DFT results

## Sc3IrO (Cmcm)
r2SCAN meta-GGA results
ε_1 at 633 nm: -0.74
Im(ε) at 633 nm: 13

## CaNi4As2 (R-3m)
r2SCAN meta-GGA results
interband imaginary permittivity ε″ at 3 eV: 6.9
interband imaginary permittivity ε″ at 5 eV: 7.2

## trigonal CoSnMgF6 (P312, no. 149)
r2SCAN meta-GGA results
net magnetic moment μ: 0.33 Bohr magnetons per atom

## Ba3SiO5 (P-43m), holes
r2SCAN+SOC results
absolute Seebeck coefficient S(T = 300 K) at doping level N = 1e+18 cm⁻³: 768 μV K⁻¹
absolute Seebeck coefficient S(T = 300 K) at doping level N = 1e+19 cm⁻³: 570 μV K⁻¹
absolute Seebeck coefficient S(T = 300 K) at doping level N = 1e+20 cm⁻³: 372 μV K⁻¹
absolute Seebeck coefficient S(T = 300 K) at doping level N = 1e+21 cm⁻³: 181 μV K⁻¹

## amorphous In0.87Zn0.13O1.44
r2SCAN+rVV10 results
remark: a learned potential made the glass; this method failed its lab check; its conductivities tend to be low
κ_AF(100 K): 0.458 W/(m·K)
κ_AF(150 K): 0.600 W/(m·K)
κ_AF(200 K): 0.697 W/(m·K)
κ_AF(250 K): 0.762 W/(m·K)
κ_AF(400 K): 0.859 W/(m·K)
κ_AF(500 K): 0.887 W/(m·K)

## ε-Ti2N
MACE-MPA-0 (machine-learned potential) results
lowest ω_opt(Γ) (< 0 if imaginary): 99.24 cm⁻¹

## cubic HgTh3C (Pm-3m, no. 221)
r2SCAN meta-GGA results
density: 11.57 g/cc
signed distance to the hull of all other phases (positive above): 72 meV atom⁻¹
cohesive energy: 5.47 eV atom⁻¹
density of states at the Fermi level: 0.67 per eV per atom

## hexagonal Pd6CaSb4 (P-6m2, no. 187)
r2SCAN meta-GGA results
interband imaginary permittivity ε″ at 0.5 eV: 87
interband imaginary permittivity ε″ at 0.75 eV: 64
interband imaginary permittivity ε″ at 1 eV: 34
interband imaginary permittivity ε″ at 1.25 eV: 27
interband imaginary permittivity ε″ at 1.5 eV: 18
interband imaginary permittivity ε″ at 2 eV: 12

## rhombohedral B5P2As2Sb (R3m, no. 160)
r2SCAN meta-GGA results
remark: without LO-TO splitting
highest optical phonon frequency at Γ: 770 cm⁻¹

## AgMgGaSe3 (Cm), (010) surface, ending in AgMgGaSe3 over AgMgGaSe3
r2SCAN+rVV10 results
isotropic surface stress f (tensile positive): 0.6 N/m

## tetragonal AuZr (P4/mmm, no. 123)
SCAN+rVV10 results
atomic volume: 19.1 Å^3/atom

## B3 BeSe, -2.4% biaxial strain parallel to (111)
PBEsol on HSE06 bands+SOC results
direction-averaged μ_e at 300 K: 594.4 cm²/Vs
electron mobility at 300 K averaged over directions in the strained plane: 582.6 cm²/Vs
μ_e at 300 K (⊥ strained plane): 618.0 cm²/Vs
Tr(μ_h)/3 at T = 300 K: 457.7 cm²/Vs
average μ_h in the strain plane at 300 K: 599.4 cm²/Vs
out-of-plane hole mobility at 300 K (normal to the strain plane): 174.3 cm²/Vs

## triclinic CuSnN2H12O6 (P-1, no. 2)
r2SCAN+rVV10 results
hole effective mass at 15 degrees from the crystallographic c direction: 30 m0

## trigonal Ca10P6O24Se (P-3, no. 147)
r2SCAN meta-GGA results
distance to the convex hull: 0.0 meV atom⁻¹
cohesive energy: 5.85 eV atom⁻¹
density: 3.27 g/cc

## monoclinic ZnNiY2 (P21/m, no. 11)
r2SCAN meta-GGA results
B_0: 67 GPa

## LaIrPoO6 (P312)
DFT (PBEsol) results
lowest ω_opt(Γ) (< 0 if imaginary): 69.90 cm⁻¹